We ran DFT-PBEsol on Rb₅LiSOTe (P4mm, #99) and found that its lowest optical phonon at the zone centre (negative if imaginary) is 34.63 cm⁻¹, its mean electronic relative permittivity is 3.265 and its long-wavelength refractive index (mean over directions) is 1.807.

We ran DFT-HSE06 on wolframite-type gallium orthotantalate (under biaxial strain of -1.2% in the (001) plane) and found that its lowest optical phonon at the zone centre (negative if imaginary) is 118.8 cm⁻¹.